orthorhombic BiNa3Se4 (Cmmm) by PET-OMAD-S (machine-learned potential) => volume per atom 25 Å³/atom